Calculated properties

We ran r²SCAN+U shifted to the HSE06 gap on Sr$_2$UVO$_6$ (P2$_1$/c, No. 14) and found that its refractive index at 589 nm (at 59° from a) is 2.10, its refractive index at 589 nm (along b) is 2.11 and its refractive index at 589 nm (at 24° from c) is 2.11.
We ran r²SCAN on the (001) surface of SmPdSn (Pnma) (ending in PdSn over Sm) and found that its work function is 4.38 eV.
When Mn3AuN (No. 221) is calculated with r²SCAN, the site moments (Mn) is 3.29 μB, the site moments (Au) is 0.09 μB and the site moments (N) is -0.07 μB.
We ran r²SCAN on Nb$_2$V$_3$Ni (R$\bar{3}$m, No. 166) and found that its reflectance (450 nm) is 57 %, its reflectance (550 nm) is 62 %, its reflectance (633 nm) is 62 % and its reflectance (650 nm) is 61 %.
We ran vdW-DF2 on SrSiS$_3$ (Pm$\bar{3}$m, No. 221) and found that its density of states within about 0.2 eV of the Fermi level is 0.512 states/eV per atom, its shear modulus (Hill average) is 30.45 GPa, its Young's modulus (Hill average) is 76.78 GPa, its elastic constant C11 is 90.41 GPa, its elastic constant C12 is 35.03 GPa and its elastic constant C44 is 32.44 GPa.
When CdGa$_6$N$_2$P$_5$ (Imm2, No. 44) (closely spaced dopants) is calculated with r²SCAN+D3(BJ)-ATM (remark: doubtful: the moment doesn't fit the electron count, so bands are partly filled on this k-mesh), the net spin moment of the cell is 0.500 μB and the largest spin moment on one atom is 0.106 μB.
We ran r²SCAN on ordered Mg$_{0.25}$Zn$_{0.75}$ (R$\bar{3}$m, No. 166) and found that its states at the Fermi level is 0.25 per eV per atom.
When SrPdZn$_2$Al (Imm2, No. 44) is calculated with r²SCAN, the shear modulus is 22.7 GPa, the Young's modulus is 61.1 GPa, the Poisson ratio is 0.35, the density is 5.79 g/cm³, the hydrostatic bulk modulus is 66.1 GPa and the universal anisotropy index is 1.0.